Calculated properties

Calculations on tetragonal Pd₄PtIn₅ (space group P4/mmm) with r2SCAN yield a width of hyperbolic range of 0.00 eV and a mean interband ε2 from 800 to 2500 nm of 4.5.
With r2SCAN, we obtain for SrAuZn2Ga (space group Imm2) a width of hyperbolic range of 0.00 eV and a mean interband ε2 from 800 to 2500 nm of 36.